First-principles data

N$_{3}$NbTa$_{2}$ [P$\bar{6}$] by revPBE => unit cell volume 70.06 Å³, number of formula units Z 1
AlGaS$_{2}$Se [P$\bar{3}$m1] by optB86b-vdW => conventional cell volume 213.0 Å³, number of atoms in the cell 10, volume per atom 21.30 Å³
Re [Pm$\bar{3}$n] by HSE06 => cell volume V 117.8 Å³, number of atoms in the cell 8
TaC [R3m] by optB88-vdW => volume of the unit cell (hexagonal axes, 12 atoms) 157.7 Å³